a film of cubic YP(100) on TiO$_2$(100) (P4$_2$/mnm) was studied in r2SCAN+rVV10, where its shortest distance across the interface equals 2.33 Å and its dipole-induced potential shift at the interface equals -1.43 eV.
a film of orthorhombic PdSe$_2$(001) on cubic Ge(100) was studied in r2SCAN+rVV10, where its work of separation per unit area equals 0.712 J/m2 and its shortest distance across the interface equals 2.59 Å.